Simulation summary

SrSnO3/BaTiO3 on BaTiO3(001); a dielectric-dependent hybrid + SOC; valence-band offset (SrSnO$_{3}$ minus BaTiO$_{3}$) -0.978 eV; calculated band gap E$_{g}$ of SrSnO$_{3}$ 4.503 eV; calculated band gap E$_{g}$ of BaTiO$_{3}$ 3.187 eV
PbZrO$_{3}$/LaScO$_{3}$ interface, pseudomorphic on Sr$_{0.5}$Pb$_{0.5}$ZrO$_{3}$(001); a dielectric-dependent hybrid + SOC; valence-band offset (PbZrO$_{3}$ minus LaScO$_{3}$) 0.803 eV; calculated band gap E$_{g}$ of PbZrO$_{3}$ 3.592 eV; calculated band gap E$_{g}$ of LaScO$_{3}$ 6.066 eV
Ge/GaAs0.75Sb0.25 on In0.25Ga0.75As(110); HSE06 + SOC; valence-band offset (Ge minus GaAs$_{0.75}$Sb$_{0.25}$) 0.380 eV; calculated band gap E$_{g}$ of Ge 0.340 eV; calculated band gap E$_{g}$ of GaAs$_{0.75}$Sb$_{0.25}$ 0.862 eV
La$_{0.5}$Y$_{0.5}$Al$_{0.75}$In$_{0.25}$O$_{3}$/YScO$_{3}$ interface, pseudomorphic on La$_{0.5}$Bi$_{0.5}$Al$_{0.5}$Sc$_{0.5}$O$_{3}$(001); a dielectric-dependent hybrid + SOC; valence-band offset (La$_{0.5}$Y$_{0.5}$Al$_{0.75}$In$_{0.25}$O$_{3}$ minus YScO$_{3}$) -0.289 eV; calculated band gap E$_{g}$ of La$_{0.5}$Y$_{0.5}$Al$_{0.75}$In$_{0.25}$O$_{3}$ 6.862 eV; calculated band gap E$_{g}$ of YScO$_{3}$ 6.802 eV
PbHfO3/La0.5Y0.5InO3 on La0.5Y0.5InO3(001); a dielectric-dependent hybrid + SOC; valence-band offset (PbHfO$_{3}$ minus La$_{0.5}$Y$_{0.5}$InO$_{3}$) 0.614 eV; calculated band gap E$_{g}$ of PbHfO$_{3}$ 3.540 eV; calculated band gap E$_{g}$ of La$_{0.5}$Y$_{0.5}$InO$_{3}$ 4.759 eV
In$_{0.0625}$Al$_{0.9375}$As$_{0.5}$P$_{0.5}$/Ge interface, pseudomorphic on Ge(110); HSE06 + SOC; valence-band offset (In$_{0.0625}$Al$_{0.9375}$As$_{0.5}$P$_{0.5}$ minus Ge) -1.385 eV; calculated band gap E$_{g}$ of In$_{0.0625}$Al$_{0.9375}$As$_{0.5}$P$_{0.5}$ 2.029 eV; calculated band gap E$_{g}$ of Ge 0.716 eV
Ge$_{0.90625}$Si$_{0.09375}$/Hg$_{0.3125}$Zn$_{0.6875}$S$_{0.875}$Se$_{0.125}$ interface, pseudomorphic on Ge(110); HSE06 + SOC; valence-band offset (Ge0.90625Si0.09375 minus Hg0.3125Zn0.6875S0.875Se0.125) 1.56 eV; calculated band gap E$_{g}$ of Ge0.90625Si0.09375 0.749 eV; calculated band gap E$_{g}$ of Hg$_{0.3125}$Zn$_{0.6875}$S$_{0.875}$Se$_{0.125}$ 1.83 eV
AlSb$_{0.3125}$As$_{0.6875}$/GaSb$_{0.6875}$P$_{0.3125}$ interface, pseudomorphic on AlAs$_{0.5625}$Sb$_{0.4375}$(001); HSE06 + SOC; valence-band offset (AlSb0.3125As0.6875 minus GaSb0.6875P0.3125) -0.602 eV; calculated band gap E$_{g}$ of AlSb0.3125As0.6875 1.524 eV
β-Ga$_{1.25}$Al$_{0.75}$O$_{3}$/β-In$_{0.5}$Al$_{1.5}$O$_{3}$ interface, pseudomorphic on β-Ga$_{2}$O$_{3}$(010); a dielectric-dependent hybrid + SOC (remark: this method failed a lab check: barrier for holes); valence-band offset (β-Ga1.25Al0.75O3 minus β-In0.5Al1.5O3) 0.255 eV
KTaO3/PbTi0.5Sn0.5O3 interface, pseudomorphic on PbTi0.5Sn0.5O3(001); a dielectric-dependent hybrid + SOC; valence-band offset (KTaO3 minus PbTi0.5Sn0.5O3) -0.862 eV; calculated band gap E$_{g}$ of KTaO$_{3}$ 3.742 eV; calculated band gap E$_{g}$ of PbTi0.5Sn0.5O3 3.298 eV
Pb$_{0.5}$Sr$_{0.5}$ZrO$_{3}$/KNbO$_{3}$ interface, pseudomorphic on PrScO$_{3}$(001); a dielectric-dependent hybrid + SOC; valence-band offset (Pb0.5Sr0.5ZrO3 minus KNbO3) 0.844 eV; calculated band gap E$_{g}$ of Pb0.5Sr0.5ZrO3 4.13 eV; calculated band gap E$_{g}$ of KNbO$_{3}$ 2.82 eV
NaTaO$_{3}$/Ag$_{0.5}$Na$_{0.5}$NbO$_{3}$ interface, pseudomorphic on SrTiO$_{3}$(001); a dielectric-dependent hybrid + SOC; valence-band offset (NaTaO3 minus Ag0.5Na0.5NbO3) -1.028 eV; calculated band gap E$_{g}$ of NaTaO$_{3}$ 4.452 eV; calculated band gap E$_{g}$ of Ag0.5Na0.5NbO3 2.487 eV
β-Ga$_{2}$O$_{3}$/β-Al$_{0.75}$In$_{0.5}$Ga$_{0.75}$O$_{3}$ interface, pseudomorphic on β-Ga$_{2}$O$_{3}$(010); a dielectric-dependent hybrid + SOC (remark: this method failed a lab check: barrier for holes); valence-band offset (β-Ga$_{2}$O$_{3}$ minus β-Al$_{0.75}$In$_{0.5}$Ga$_{0.75}$O$_{3}$) -0.054 eV
Ga$_{0.75}$Al$_{0.25}$N/AlN interface, pseudomorphic on GaN(0001); HSE06 + SOC (remark: this method failed a lab check: barrier for holes); valence-band offset (Ga0.75Al0.25N minus AlN) 0.301 eV
β-Ga1.5Al0.5O3/β-In0.25Al0.75GaO3 interface, pseudomorphic on β-Ga1.5Al0.5O3($\bar{2}$01); a dielectric-dependent hybrid + SOC (remark: this method failed a lab check: barrier for holes); valence-band offset (β-Ga1.5Al0.5O3 minus β-In0.25Al0.75GaO3) -0.108 eV
β-In0.25Ga1.75O3/β-Al0.25In0.5Ga1.25O3 on β-In0.25Ga1.75O3(001); a dielectric-dependent hybrid + SOC (remark: this method failed a lab check: barrier for holes); valence-band offset (β-In$_{0.25}$Ga$_{1.75}$O$_{3}$ minus β-Al$_{0.25}$In$_{0.5}$Ga$_{1.25}$O$_{3}$) -0.137 eV
Ga$_{0.125}$Al$_{0.875}$N/Ga$_{0.4375}$Al$_{0.5625}$N interface, pseudomorphic on AlN(0001); HSE06 + SOC (remark: this method failed a lab check: barrier for holes); valence-band offset (Ga0.125Al0.875N minus Ga0.4375Al0.5625N) -0.301 eV
LaY0.75Al0.25O3/PbHf0.75Zr0.25O3 interface, pseudomorphic on PbHf0.75Zr0.25O3(001); a dielectric-dependent hybrid + SOC; valence-band offset (LaY0.75Al0.25O3 minus PbHf0.75Zr0.25O3) -0.435 eV; calculated band gap E$_{g}$ of LaY0.75Al0.25O3 6.599 eV; calculated band gap E$_{g}$ of PbHf0.75Zr0.25O3 3.499 eV
Al$_{0.875}$In$_{0.125}$N/Ga$_{0.25}$Al$_{0.75}$N interface, pseudomorphic on Al$_{0.3125}$Ga$_{0.6875}$N(0001); HSE06 + SOC (remark: this method failed a lab check: barrier for holes); valence-band offset (Al0.875In0.125N minus Ga0.25Al0.75N) 0.0109 eV
β-Al$_{0.5}$In$_{0.25}$Ga$_{1.25}$O$_{3}$/β-In$_{0.25}$Al$_{0.75}$GaO$_{3}$ interface, pseudomorphic on β-Ga$_{2}$O$_{3}$(001); a dielectric-dependent hybrid + SOC (remark: this method failed a lab check: barrier for holes); valence-band offset (β-Al0.5In0.25Ga1.25O3 minus β-In0.25Al0.75GaO3) 0.114 eV
AlP0.6875Sb0.3125/Ge on Ge(110); HSE06 + SOC; valence-band offset (AlP$_{0.6875}$Sb$_{0.3125}$ minus Ge) -0.870 eV; calculated band gap E$_{g}$ of AlP$_{0.6875}$Sb$_{0.3125}$ 1.405 eV; calculated band gap E$_{g}$ of Ge 0.716 eV
Ge/In$_{0.0625}$Ga$_{0.9375}$As$_{0.875}$Sb$_{0.125}$ interface, pseudomorphic on GaAs(110); HSE06 + SOC; valence-band offset (Ge minus In$_{0.0625}$Ga$_{0.9375}$As$_{0.875}$Sb$_{0.125}$) 0.334 eV; calculated band gap E$_{g}$ of Ge 0.711 eV; calculated band gap E$_{g}$ of In$_{0.0625}$Ga$_{0.9375}$As$_{0.875}$Sb$_{0.125}$ 0.991 eV
SrZrO$_{3}$/BaZrO$_{3}$ interface, pseudomorphic on LaInO$_{3}$(001); a dielectric-dependent hybrid + SOC; valence-band offset (SrZrO$_{3}$ minus BaZrO$_{3}$) -0.137 eV; calculated band gap E$_{g}$ of SrZrO$_{3}$ 5.917 eV; calculated band gap E$_{g}$ of BaZrO$_{3}$ 5.265 eV
SrTi0.5Zr0.5O3/BiInO3 interface, pseudomorphic on SrTi0.5Zr0.5O3(001); a dielectric-dependent hybrid + SOC; valence-band offset (SrTi0.5Zr0.5O3 minus BiInO3) -1.052 eV; calculated band gap E$_{g}$ of SrTi0.5Zr0.5O3 4.598 eV; calculated band gap E$_{g}$ of BiInO$_{3}$ 3.564 eV
Sr0.5Pb0.5Zr0.5Hf0.5O3/CaZr0.75Sn0.25O3 on Sr0.5Pb0.5Zr0.5Hf0.5O3(001); a dielectric-dependent hybrid + SOC; valence-band offset (Sr$_{0.5}$Pb$_{0.5}$Zr$_{0.5}$Hf$_{0.5}$O$_{3}$ minus CaZr$_{0.75}$Sn$_{0.25}$O$_{3}$) 1.248 eV; calculated band gap E$_{g}$ of Sr$_{0.5}$Pb$_{0.5}$Zr$_{0.5}$Hf$_{0.5}$O$_{3}$ 4.353 eV; calculated band gap E$_{g}$ of CaZr$_{0.75}$Sn$_{0.25}$O$_{3}$ 6.159 eV
β-AlGaO$_{3}$/β-Ga$_{1.75}$Al$_{0.25}$O$_{3}$ interface, pseudomorphic on β-Al$_{1.5}$In$_{0.25}$Ga$_{0.25}$O$_{3}$(010); a dielectric-dependent hybrid + SOC (remark: this method failed a lab check: barrier for holes); valence-band offset (β-AlGaO3 minus β-Ga1.75Al0.25O3) -0.045 eV
La$_{0.5}$Y$_{0.5}$Ga$_{0.25}$In$_{0.75}$O$_{3}$/LaScO$_{3}$ interface, pseudomorphic on La$_{0.5}$Y$_{0.5}$Ga$_{0.25}$In$_{0.75}$O$_{3}$(001); a dielectric-dependent hybrid + SOC; valence-band offset (La$_{0.5}$Y$_{0.5}$Ga$_{0.25}$In$_{0.75}$O$_{3}$ minus LaScO$_{3}$) 0.128 eV; calculated band gap E$_{g}$ of La$_{0.5}$Y$_{0.5}$Ga$_{0.25}$In$_{0.75}$O$_{3}$ 4.940 eV; calculated band gap E$_{g}$ of LaScO$_{3}$ 6.186 eV
Ga0.75In0.25N/In0.3125Al0.375Ga0.3125N interface, pseudomorphic on Ga0.75In0.25N(10$\bar{1}$0); HSE06 + SOC (remark: this method failed a lab check: barrier for holes); valence-band offset (Ga0.75In0.25N minus In0.3125Al0.375Ga0.3125N) 0.125 eV
β-Al$_{1.5}$In$_{0.25}$Ga$_{0.25}$O$_{3}$/β-Al$_{0.5}$In$_{0.25}$Ga$_{1.25}$O$_{3}$ interface, pseudomorphic on β-Al$_{0.5}$In$_{0.25}$Ga$_{1.25}$O$_{3}$(010); a dielectric-dependent hybrid + SOC (remark: this method failed a lab check: barrier for holes); valence-band offset (β-Al$_{1.5}$In$_{0.25}$Ga$_{0.25}$O$_{3}$ minus β-Al$_{0.5}$In$_{0.25}$Ga$_{1.25}$O$_{3}$) -0.269 eV
Al$_{0.875}$Ga$_{0.125}$As$_{0.75}$Sb$_{0.25}$/Al$_{0.625}$Ga$_{0.375}$P$_{0.5}$Sb$_{0.5}$ interface, pseudomorphic on InP(001); HSE06 + SOC; valence-band offset (Al$_{0.875}$Ga$_{0.125}$As$_{0.75}$Sb$_{0.25}$ minus Al$_{0.625}$Ga$_{0.375}$P$_{0.5}$Sb$_{0.5}$) -0.154 eV; calculated band gap E$_{g}$ of Al$_{0.875}$Ga$_{0.125}$As$_{0.75}$Sb$_{0.25}$ 1.506 eV; calculated band gap E$_{g}$ of Al$_{0.625}$Ga$_{0.375}$P$_{0.5}$Sb$_{0.5}$ 1.331 eV
Ge/Si$_{0.4375}$Ge$_{0.46875}$Sn$_{0.09375}$ interface, pseudomorphic on Ge(001); HSE06 + SOC; valence-band offset (Ge minus Si$_{0.4375}$Ge$_{0.46875}$Sn$_{0.09375}$) 0.243 eV; calculated band gap E$_{g}$ of Ge 0.716 eV; calculated band gap E$_{g}$ of Si$_{0.4375}$Ge$_{0.46875}$Sn$_{0.09375}$ 0.820 eV
KTaO3/K0.5Na0.5NbO3 on SrSnO3(001); a dielectric-dependent hybrid + SOC; valence-band offset (KTaO$_{3}$ minus K$_{0.5}$Na$_{0.5}$NbO$_{3}$) -0.228 eV; calculated band gap E$_{g}$ of KTaO$_{3}$ 3.658 eV; calculated band gap E$_{g}$ of K$_{0.5}$Na$_{0.5}$NbO$_{3}$ 2.858 eV